Computed values

formula; space group; method; highest hole effective mass in any crystal direction [m0]; energy separation between the highest and second-highest valence bands at the VBM k-point [eV]; smallest energy separation to the next band among states near the valence band maximum [eV]; energy separation between the VBM and the opposite-spin valence band edge [eV]
SiTeS; P-1; r2SCAN; 6.62; 1.10; 0.39; 0.00